DFT results

Task: estimate the r²SCAN result for SrHg4F12 (space group Im-3).
Answer: net μ_spin (SOC) 0.83 μB per formula unit

Q: What does r²SCAN give for Sc5Mg4Au (space group P4/mmm)?
A: The net μ_spin (SOC) is 0.36 μB per formula unit.

Task: estimate the r²SCAN result for La5Ni2Bi (space group I4/mcm).
Answer: net μ_spin (SOC) 0.67 μB per formula unit

Task: estimate the r²SCAN result for BaIrZnAl2 (space group P4/mmm).
Answer: net μ_spin (SOC) 0.49 μB per formula unit